r2SCAN meta-GGA predicts that YPt2Sn (space group Fm-3m) has a volume of the unit cell of 311.5 Å³ and a number of formula units Z of 4.
r²SCAN+U predicts that Pb$_2$Mo$_2$O(P$_2$O$_7$)$_2$ (space group P$\bar{1}$, No. 2) has a volume of the unit cell of 366.2 Å³ and a number of formula units Z of 1.
r²SCAN+U predicts that sodium manganese dioxide (space group P2$_1$/c, No. 14) has a volume of the unit cell of 85.12 Å³ and a number of atoms in the cell of 8.
HSE06 hybrid DFT gives intermetallic WNi$_3$Zn$_2$ (space group P4/mmm, No. 123) a volume of the unit cell (Z = 1) of 73.14 Å³.
GGA-PBEsol predicts that intermetallic Ti$_2$Pt$_3$Ni$_3$ (space group Pmmm, No. 47) has a volume of the unit cell (8 atoms) of 104.8 Å³ and a volume per atom of 13.10 Å³.
vdW-DF2 gives Pb$_2$CoPO$_6$ (space group Fm$\bar{3}$m, No. 225) a volume of the unit cell (40 atoms) of 488.6 Å³ and a volume per atom of 12.21 Å³.
GGA-PBEsol gives ferrous sulfide (space group P6$_3$/mmc, No. 194) a volume of the unit cell (4 atoms) of 47.37 Å³.
MACE-MPA-0 (machine-learned potential) predicts that Cu3Ni5 (space group I4/mmm) has a volume of the unit cell of 180.7 Å³, a number of atoms in the cell of 16 and a volume per atom of 11.30 Å³.
MACE-MPA-0 (machine-learned potential) predicts that CaSb2O6 (space group C2/m) has a volume of the unit cell of 261.6 Å³ and a number of atoms in the cell of 18.
vdW-DF predicts that indium(III) sulfide (space group R$\bar{3}$m, No. 166) has a volume of the unit cell (hexagonal axes) of 375.2 Å³ and a number of formula units Z of 3.
r2SCAN meta-GGA predicts that calcium yttrium silicide (CaY$_{15}$Si$_{16}$) (space group Cmm2, No. 35) has a volume of the unit cell (64 atoms) of 1396 Å³ and a volume per atom of 21.81 Å³.
GGA-PBE predicts that rock salt zirconium monocarbide (space group Fm$\bar{3}$m, No. 225) has a volume of the unit cell of 104.6 Å³ and a number of atoms in the cell of 8.
revPBE predicts that intermetallic Ta$_4$Co$_7$Ni (space group C2/m, No. 12) (remark: doubtful) has a volume of the unit cell (24 atoms) of 310.9 Å³.
r²SCAN+U gives chromium vanadium tungsten oxide (CrVWO$_6$) (space group P$\bar{4}$2$_1$m, No. 113) a volume of the unit cell of 189.5 Å³ and a number of formula units Z of 2.
MS-B86bl gives In$_2$Al$_3$As$_3$P$_2$ (space group R3m, No. 160) a volume of the unit cell (hexagonal axes) of 732.5 Å³ and a number of formula units Z of 3.
HSE06 hybrid DFT gives silver magnesium indium selenide (AgMg$_2$InSe$_4$) (space group Pmn2$_1$, No. 31) a volume of the unit cell (Z = 2) of 437.4 Å³.
r2SCAN meta-GGA predicts that lithium tantalum nitride (Li$_6$Ta$_7$N$_{14}$) (space group R$\bar{3}$, No. 148) has a volume of the unit cell (hexagonal axes, 81 atoms) of 874.0 Å³ and a volume per atom of 10.79 Å³.
r2SCAN meta-GGA predicts that SrNiAl2 (space group Cmcm) has a volume of the unit cell (16 atoms) of 333.7 Å³.
GGA-PBEsol predicts that silver mercury gallium selenide (AgHg$_2$GaSe$_4$) (space group I$\bar{4}$2m, No. 121) has a volume of the unit cell (Z = 2) of 425.6 Å³.
r2SCAN meta-GGA gives rhenium aluminum silicide (ReAlSi) (space group Cmcm, No. 63) a volume of the unit cell (12 atoms) of 161.0 Å³ and a volume per atom of 13.42 Å³.
r2SCAN meta-GGA predicts that intermetallic LiRh (space group P$\bar{6}$m2, No. 187) has a volume of the unit cell (Z = 1) of 26.34 Å³.
r2SCAN meta-GGA gives molybdenum zinc oxide (Mo$_2$ZnO$_4$) (space group Fd$\bar{3}$m, No. 227) a volume of the unit cell of 622.0 Å³ and a number of atoms in the cell of 56.
HSE06 hybrid DFT gives intermetallic Ni$_2$Pd$_2$Cu (space group Cmcm, No. 63) (remark: doubtful: the cell isn't fully relaxed) a volume of the unit cell of 265.8 Å³, a number of formula units Z of 4 and a volume per atom of 13.29 Å³.
GGA-PBEsol predicts that Sc4Rh4Te3S (space group P-43m) has a volume of the unit cell (12 atoms) of 232.1 Å³.